First-principles data

Formula, Space group, Theory, E_ads(H) from HSE06 [eV]
ordered Sn₀.₅Ge₀.₅Se (010), "Pmc2₁, #26", the study of adsorption in HSE06 (starting from r2SCAN+rVV10's structures), 0.99